DFT results

PBEsol+D3(BJ) predicts that a Si-for-P substitution (SiP) (site 2 of 6) in triclinic Ga2B2P3Sb (P1, triclinic) (1 in 12) (remark: doubtful: it includes the strain energy of another functional's geometry) has an energy of substitution of 0.91 eV.

HSE06 gives Pd substituting for Au in La3Au2Ag3 (P31m) (1 in 6) (remark: doubtful: it includes the strain energy of another functional's geometry) an energy of substitution of -0.35 eV.

PET-OMAD-S (machine-learned potential) predicts that Pb substituting for Si (site 5 of 5) in Si5GeSn4 (C2) (1 in 15) has an energy of substitution of 0.44 eV.

r²SCAN predicts that a La-for-Sr substitution (LaSr) (9-fold site) in orthorhombic strontium digermanide (1 in 8) (remark: doubtful) has an energy of substitution of -0.08 eV.

SOGGA11 predicts that Lu substituting for Sr in SrCuO2 (Cmcm) (1 in 8) (remark: doubtful: it includes the strain energy of another functional's geometry) has an energy of substitution of -1.69 eV.

SOGGA predicts that a C-for-N substitution (CN) (site 6 of 8) in orthorhombic YScN2 (Pmm2, orthorhombic) (1 in 16) (remark: doubtful) has an energy of substitution of 4.19 eV.

r2SCAN+D3(BJ)-ATM+SOC predicts that a Ca-for-Sr substitution (CaSr) (9-fold site) in tetragonal Sr3Cu2O7 (I4/mmm, tetragonal) (1 in 12) (remark: doubtful: it includes the strain energy of another functional's geometry) has an energy of substitution of 0.03 eV.

PET-OMat-S (machine-learned potential) gives an Au-for-Ti substitution (AuTi) in NiAs-type titanium monosulfide (1 in 18) an energy of substitution of 4.41 eV.

PBEsol gives W substituting for Cd in Cu2CdSnTe4 (I-42m) (1 in 4) an energy of substitution of 3.30 eV.

LDA predicts that an In-for-Co substitution (InCo) in hexagonal Co3Si (P63/mmc, hexagonal) (1 in 18) (remark: doubtful: it includes the strain energy of another functional's geometry) has an energy of substitution of 2.25 eV.

PBEsol gives a Nb-for-Sc substitution (NbSc) (12-fold site) in trigonal Sc6Sn2Si (P31m, trigonal) (1 in 18) an energy of substitution of 0.50 eV.

r²SCAN predicts that an As-for-Ti substitution (AsTi) in α2-trititanium aluminide (1 in 18) has an energy of substitution of -0.71 eV.

PBEsol predicts that a Ta-for-Nb substitution (TaNb) (site 1 of 5) in monoclinic TiNb10 (C2/m, monoclinic) (1 in 30) has an energy of substitution of 0.01 eV.

MACE-MPA-0 (machine-learned potential) gives a La-for-Sr substitution (LaSr) in cubic SrAu4Sn (F-43m, cubic) (1 in 4) an energy of substitution of -0.24 eV.

r2SCAN-L predicts that an Ag-for-Sr substitution (AgSr) (6-fold site) in tetragonal Sr3SiO5 (tristrontium silicate) (P4/ncc, tetragonal) (1 in 12) (remark: doubtful: it includes the strain energy of another functional's geometry) has an energy of substitution of 6.15 eV.

HSE06 predicts that a Sb-for-Se substitution (SbSe) in monoclinic Cs2AgNbSe4 (C2/c, monoclinic) (1 in 16) has an energy of substitution of 2.45 eV.